DFT results

V$_{4}$Cr$_{3}$Fe$_{2}$ intermetallic (space group P$\bar{3}$m1) | r²SCAN | mean Bader basin volume (V): 11.2 Å³ | mean Bader basin volume (Cr): 13.4 Å³ | mean Bader basin volume (Fe): 15.0 Å³
K$_{4}$InPu$_{3}$O$_{12}$ (potassium indium plutonium oxide) (space group P$\bar{1}$) | r²SCAN+U | energy above hull: 51 meV/atom | density: 6.59 g/cm³